Q: What does r2SCAN give for Al$_{3}$GaNi$_{4}$ in P4/mmm, No. 123?
A: The shear modulus is 75.5 GPa, the E is 198 GPa, the ν is 0.31, the calculated density is 6.79 g/cm3, the hydrostatic bulk modulus is 178 GPa and the elastic anisotropy (universal index) is 2.3.

Task: estimate the r2SCAN result for BiKLi$_{6}$O$_{6}$ in R$\bar{3}$m, No. 166 (T = 600 K).
Answer: frequency at 50% cumulative lattice thermal conductivity 63 cm-1 and frequency at 90% cumulative lattice thermal conductivity 344 cm-1

Q: What does r2SCAN give for As$_{6}$Ca$_{5}$Si$_{2}$ in Pbam, No. 55?
A: The number of 3p electrons per silicon atom in filled states is 2.5, the number of 4s electrons per arsenic atom in filled states is 1.7, the occupied As 4s band center relative to the valence band maximum is -10.47 eV, the number of 4p electrons per arsenic atom in filled states is 4.4 and the occupied As 4p band center relative to the valence band maximum is -2.35 eV.

Q: What does HSE06 with r2SCAN's spin-orbit shift give for monolayer MoSi$_{2}$N$_{4}$ stacked on monolayer WSi$_{2}$N$_{4}$?
A: The theoretical bandgap of WSi$_{2}$N$_{4}$ is 2.73 eV and the theoretical bandgap of MoSi$_{2}$N$_{4}$ is 2.40 eV.

Task: estimate the r2SCAN+SOC result for SnYZn in P6$_{3}$/mmc, No. 194 (remark: The undoped crystal's own electrons and holes change the coefficient by 10 μV/K or more up to 10²¹ per cm³ at 300 K, up to 10²¹ at 600 K and up to 10²¹ at 900 K, and the second set's often at heavier doping and lower temperature too. Those values, of which some even have their sign reversed, hang on the overlap, and on giving electrons and holes the same relaxation time. r2SCAN can close a real gap. HSE06 gives these bands no gap).
Answer: intrinsic Seebeck coefficient along the a axis at 600 K -16 uV/K, intrinsic Seebeck coefficient along the a axis at 900 K -19 uV/K and intrinsic c-axis thermopower at 900 K -63 uV/K

Task: estimate the r2SCAN+rVV10 result for tetragonal ZrO$_{2}$ (001) covered by hexagonal Nb$_{5}$N$_{6}$ (10$\bar{1}$0) (remark: this method failed a lab check: work of separation).
Answer: work of separation W$_{sep}$ 2.60 J/m^2

Task: estimate the r2SCAN+U+rVV10 result for Cl$_{5}$In$_{2}$KMn in Cmc2$_{1}$, No. 36.
Answer: atomic volume 27.8 A^3/atom

Q: What does r2SCAN+rVV10 give for CeTl4Se4 in #12?
A: The formation energy relative to the convex hull is 0.0 meV atom⁻¹, the energy of cohesion is 3.68 eV atom⁻¹, the calculated density is 7.74 g/cm3 and the ΔE$_{f}$ with SOC is -0.898 eV atom⁻¹.

Task: estimate the r2SCAN result for Cu$_{2}$PTi in I4$_{1}$/amd, No. 141.
Answer: calculated density 6.73 g/cm3, signed distance to the hull of all other phases (positive above) 27 meV atom⁻¹, energy of cohesion 4.60 eV atom⁻¹ and total density of states (TDOS) at E$_{F}$ 0.50 per eV per atom

Q: What does SevenNet-0 (machine-learned potential) give for As$_{3}$Cd$_{2}$PPbSn in P1, No. 1?
A: The transverse acoustic velocity v$_{T}$ in polycrystalline form is 1.471 km/s and the θ$_{D}$^el is 159.5 K.

Task: estimate the r2SCAN with HSE06 band edges result for the β-Ga$_{2}$O$_{3}$ (001)–RhTe interface (remark: this method failed its lab check).
Answer: Schottky barrier height for electrons 0.94 eV and Schottky barrier height for holes 3.25 eV

Q: What does r2SCAN give for Au$_{4}$CuZn$_{7}$ in P$\bar{1}$, No. 2?
A: The Drude plasma frequency is 6.53 eV, the √⟨v_F²⟩ is 10.5 ×10⁵ m/s, the figure of merit ρ$_{0λ}$ is 12.9 ×10⁻¹⁶ Ω m², the smallest principal plasma frequency is 5.76 eV, the largest intraband plasma frequency is 7.11 eV and the best-axis ρλ is 11.2 ×10⁻¹⁶ Ω m².